Calculations on LaMg$_{6}$Ge$_{2}$ (lanthanum magnesium germanide) in P4/mmm with r2SCAN yield an imaginary part of the dielectric constant due to interband transitions at 3 eV of 11 and an imaginary part of the dielectric constant due to interband transitions at 5 eV of 3.3.
Calculations on MnCrS$_{4}$ (manganese chromium sulfide) in P2/m with r2SCAN+rVV10 yield an imaginary part of the dielectric constant due to interband transitions at 0.5 eV of 24, an imaginary part of the dielectric constant due to interband transitions at 0.75 eV of 17, an imaginary part of the dielectric constant due to interband transitions at 1 eV of 13, an imaginary part of the dielectric constant due to interband transitions at 1.25 eV of 12, an imaginary part of the dielectric constant due to interband transitions at 1.5 eV of 8.8 and an imaginary part of the dielectric constant due to interband transitions at 2 eV of 8.9.
With r2SCAN, we obtain for TaWAl2 in Pm an imaginary part of the dielectric constant due to interband transitions at 3 eV of 22 and an imaginary part of the dielectric constant due to interband transitions at 5 eV of 12.
With r2SCAN, we obtain for Co$_{2}$NiSb$_{6}$ (cobalt nickel antimonide) in P$\bar{3}$1m an imaginary part of the dielectric constant due to interband transitions at 0.5 eV of 36, an imaginary part of the dielectric constant due to interband transitions at 0.75 eV of 28, an imaginary part of the dielectric constant due to interband transitions at 1 eV of 25, an imaginary part of the dielectric constant due to interband transitions at 1.25 eV of 25, an imaginary part of the dielectric constant due to interband transitions at 1.5 eV of 30 and an imaginary part of the dielectric constant due to interband transitions at 2 eV of 39.